{"compound": "BaNi2(AsO4)2", "space_group": "R-3, No. 148", "system": "at 300 K", "method": "r2SCAN+U", "median free path (heat carriers) [nm]": 17, "median speed (heat carriers) [km/s]": 2.6, "median lifetime (heat carriers) [ps]": 6.3}